Formula & Space group & System & Theory & Remark & Result \\
\hline
MgCaBaSbP & #36 & C substitutional on Sb, growth conditions most conducive to defect formation & r²SCAN+rVV10 with HSE06 band edges & further charges may be stable & ΔH$_{f}$ (E$_{F}$ = E$_{VBM}$ + E$_{g}$/2) 2.90 eV \\
Ba3CdTi2O8 & P-3m1 & - & DFT-r2SCAN & - & energy separation ΔE to the next valence band 0.00 eV \\